## K5P3O10 (C2/c)
r²SCAN+rVV10 results
self-trapped hole (STH) binding energy: 0.991 eV
self-trapped hole level depth: 2.31 eV

## In2TeS2 (Cmc21)
r²SCAN+rVV10 results
self-trapped hole (STH) binding energy: 0.20 eV
self-trapped hole level depth: 0.66 eV

## BaZn3(NH2)3ClF4 (P1)
DFT (r2SCAN) results
self-trapped hole (STH) binding energy: 1.30 eV
self-trapped hole level depth: 2.67 eV